First-principles data

ScHfRuRh (F-43m, No. 216), spin-orbit: if heavy / the bands' velocities (r2SCAN, with PBEsol's spin-orbit correction) / plasma energy in r2SCAN, with any correction for spin-orbit coupling 3.61 eV